GGA-PBEsol run on PdPtTe2S2 in P2/m finished: volume of the conventional unit cell (6 atoms) = 126.7 Å³
r²SCAN run on W3Ta5 in P4/mmm finished: unit-cell volume = 136.9 Å³, number of atoms in the cell = 8